r²SCAN with HSE06 band edges predicts that the magnesium self-interstitial (Mg_i) in MgBaO2 in P4/nmm, no. 129 (in the growth that favours it most) (remark: further charges may be stable) has an E_f(q = +2, EF = E_VBM) of -3.98 eV, an E_f(q = +1, EF = E_VBM) of 0.14 eV and an E_f(q = 0, EF = E_VBM) of 4.31 eV. r²SCAN with HSE06 band edges gives the cadmium vacancy (VCd) in ordered Mg0.25Cd0.75O in Pmmm, no. 47 (site 1c at 0 0 0.5, in the growth that favours it most) (remark: further charges may be stable) an E_f(q = +2, EF = E_VBM) of 3.22 eV, an E_f(q = +1, EF = E_VBM) of 3.76 eV, an E_f(q = -1, EF = E_VBM) of 3.33 eV and an E_f(q = -2, EF = E_VBM) of 3.38 eV. r²SCAN+rVV10 with HSE06 band edges gives N on Se's site in InAsSe3 in Cmc21 (site 4a at 0 0.42 0.32, in the growth that favours it most) an E_f(q = +1, EF = E_VBM) of 3.81 eV, an E_f(q = 0, EF = E_VBM) of 3.23 eV and an E_f(q = -1, EF = E_VBM) of 3.24 eV. r²SCAN+rVV10 with HSE06 band edges predicts that a hydrogen interstitial (H_i) in Sb2Te3 (antimony tritelluride) in C2/m, no. 12 (in the growth that favours it most) (remark: further charges may be stable) has an E_f(q = +1, EF = E_VBM) of 1.07 eV and an E_f(q = -1, EF = E_VBM) of 1.90 eV. r²SCAN with HSE06 band edges gives neodymium incorporated on the cadmium sublattice (NdCd) in ordered AgCd0.5Zn1.5GaS4 in P1, no. 1 (in the growth that favours it most) an E_f(q = +1, EF = E_VBM) of -0.10 eV, an E_f(q = 0, EF = E_VBM) of 2.53 eV and an E_f(q = -1, EF = E_VBM) of 5.38 eV. r²SCAN with HSE06 band edges predicts that interstitial H in BaMg3(CO3)4 in R32 (in the growth that favours it most) has an E_f(q = +1, EF = E_VBM) of -1.71 eV and an E_f(q = -1, EF = E_VBM) of 5.47 eV. r²SCAN with HSE06 band edges gives the gallium vacancy (VGa) in ordered Ga0.5Al0.5P in P-4m2, no. 115 (in the growth that favours it most) (remark: further charges may be stable) an E_f(q = -3, EF = E_VBM) of 7.51 eV. r²SCAN with HSE06 band edges predicts that the potassium vacancy (VK) in MgK2H4 in I4/mmm, no. 139 (in equilibrium with the phases into which the crystal would decompose) has an E_f(q = -1, EF = E_VBM) of 4.20 eV. r²SCAN with HSE06 band edges gives fluorine incorporated on the selenium sublattice (FSe) in beta-LiAsSe2 (site 4a at 0.01 0.26 0.52, in the growth that favours it most) an E_f(q = +1, EF = E_VBM) of 0.95 eV and an E_f(q = 0, EF = E_VBM) of 2.21 eV. r²SCAN with HSE06 band edges predicts that the rhodium self-interstitial (Rh_i) in RhScF6 in R-3, no. 148 (in the growth that favours it most) has an E_f(q = +2, EF = E_VBM) of -0.25 eV, an E_f(q = 0, EF = E_VBM) of 3.83 eV and an E_f(q = -1, EF = E_VBM) of 7.62 eV. r²SCAN with HSE06 band edges predicts that vanadium incorporated on the aluminum sublattice in cubic aluminium arsenide (in the growth that favours it most) has an E_f(q = +2, EF = E_VBM) of 1.34 eV, an E_f(q = +1, EF = E_VBM) of 1.11 eV, an E_f(q = 0, EF = E_VBM) of 1.25 eV, an E_f(q = -1, EF = E_VBM) of 3.10 eV and an E_f(q = -2, EF = E_VBM) of 5.91 eV. r²SCAN+rVV10 with HSE06 band edges predicts that the platinum vacancy (VPt) in SnPt2S6 in C2/m, no. 12 (in the growth that favours it most) has an E_f(q = -4, EF = E_VBM) of 9.89 eV. r²SCAN with HSE06 band edges gives S on O's site in beta-B2O3 in Cmc21 (site 4a at 0 0.25 0.93, in the growth that favours it most) an E_f(q = +1, EF = E_VBM) of -0.28 eV, an E_f(q = 0, EF = E_VBM) of 2.10 eV, an E_f(q = -1, EF = E_VBM) of 10.44 eV, an E_f(q = -2, EF = E_VBM) of 17.03 eV and an E_f(q = -3, EF = E_VBM) of 25.39 eV. r²SCAN+rVV10 with HSE06 band edges predicts that a selenium antisite on the arsenic site (SeAs) in As2Se3 (arsenic(III) selenide) in C2/m, no. 12 (site 4i at 0.12 0 0.43, in the growth that favours it most) has an E_f(q = +1, EF = E_VBM) of 0.36 eV, an E_f(q = 0, EF = E_VBM) of 0.76 eV and an E_f(q = -1, EF = E_VBM) of 1.45 eV. r²SCAN+rVV10 with HSE06 band edges predicts that the hydrogen vacancy (VH) in CsOH·3H2O in P2_1/c, no. 14 (site 4e at 0.35 0.66 0.41, in the growth that favours it most) has an E_f(q = +3, EF = E_VBM) of -3.36 eV, an E_f(q = +2, EF = E_VBM) of -2.50 eV, an E_f(q = +1, EF = E_VBM) of -0.63 eV, an E_f(q = 0, EF = E_VBM) of 2.00 eV and an E_f(q = -1, EF = E_VBM) of 3.88 eV. r²SCAN with HSE06 band edges gives europium incorporated on the gallium sublattice (EuGa) in ordered GaAs0.25P0.75 in P-43m, no. 215 (in the growth that favours it most) an E_f(q = +2, EF = E_VBM) of 3.67 eV, an E_f(q = +1, EF = E_VBM) of 3.09 eV, an E_f(q = 0, EF = E_VBM) of 2.85 eV and an E_f(q = -1, EF = E_VBM) of 3.78 eV. r²SCAN with HSE06 band edges gives the nitrogen self-interstitial (N_i) in Ca4GeN4 in P2_1/c, no. 14 (in the growth that favours it most) an E_f(q = +3, EF = E_VBM) of 0.02 eV, an E_f(q = +2, EF = E_VBM) of 0.00 eV, an E_f(q = +1, EF = E_VBM) of 0.44 eV, an E_f(q = 0, EF = E_VBM) of 1.72 eV, an E_f(q = -1, EF = E_VBM) of 3.40 eV and an E_f(q = -2, EF = E_VBM) of 6.37 eV. r²SCAN with HSE06 band edges predicts that the calcium self-interstitial (Ca_i) in CaSrSi in Pnma, no. 62 (in the growth that favours it most) has an E_f(q = +2, EF = E_VBM) of 0.97 eV, an E_f(q = +1, EF = E_VBM) of 1.80 eV and an E_f(q = 0, EF = E_VBM) of 2.65 eV. r²SCAN with HSE06 band edges gives Ge vacancy in La3CuGeS7 in P63 (in the growth that favours it most) an E_f(q = +2, EF = E_VBM) of 0.21 eV, an E_f(q = 0, EF = E_VBM) of 2.17 eV, an E_f(q = -1, EF = E_VBM) of 3.94 eV, an E_f(q = -2, EF = E_VBM) of 4.82 eV and an E_f(q = -4, EF = E_VBM) of 8.35 eV. r²SCAN with HSE06 band edges gives a hydrogen interstitial (H_i) in ZnCd2S3 in Imm2, no. 44 (in the growth that favours it most) an E_f(q = +1, EF = E_VBM) of 0.09 eV and an E_f(q = -1, EF = E_VBM) of 4.20 eV. r²SCAN with HSE06 band edges predicts that boron incorporated on the carbon sublattice (BC) in SiC (carborundum) in P3m1, no. 156 (site 1b at 1/3 2/3 0.35, in the growth that favours it most) (remark: further charges may be stable) has an E_f(q = 0, EF = E_VBM) of 1.96 eV and an E_f(q = -1, EF = E_VBM) of 2.92 eV. r²SCAN+rVV10 with HSE06 band edges gives magnesium incorporated on the copper sublattice (MgCu) in TiCuPSe5 in P-1, no. 2 (site 2i at 0.04 0.35 0.37, in the growth that favours it most) an E_f(q = +1, EF = E_VBM) of 0.80 eV, an E_f(q = 0, EF = E_VBM) of 1.24 eV and an E_f(q = -1, EF = E_VBM) of 2.92 eV. r²SCAN+rVV10 with HSE06 band edges gives the selenium vacancy (VSe) in Sc2GeSe4 in Fd-3m, no. 227 (in the growth that favours it most) an E_f(q = +2, EF = E_VBM) of 1.76 eV, an E_f(q = +1, EF = E_VBM) of 2.93 eV and an E_f(q = 0, EF = E_VBM) of 4.15 eV. r²SCAN with HSE06 band edges gives N on O's site in CuNb13O33 in C2/m (site 4i at 0.18 0 0.11, in the growth that favours it most) (remark: further charges may be stable; By its imaginary polar vibration the perfect crystal would distort at 0 K, and these numbers are for the undistorted form) an E_f(q = -1, EF = E_VBM) of 4.48 eV.